Compound; Symmetry; Method; Volume [Å³/atom]
tetragonal Nb5Se4; #87; DFT-r2SCAN; 18.9